r2SCAN+rVV10 run on CaMn₃Te₄ (space group Fdd2) finished: magnetic moment = 0.00 μB/formula unit
r²SCAN run on CdTh(PO₄)₂ (space group Pc) finished: total magnetic moment per formula unit = 0.00 μB
PBE+U run on NiMn2O4 (space group Imma) finished: total magnetic moment = 6.00 μB per formula unit
r2SCAN+rVV10 run on Ba₆Pb₇HgSe₁₄ (space group R3̄) finished: magnetic moment per formula unit = 0.00 μB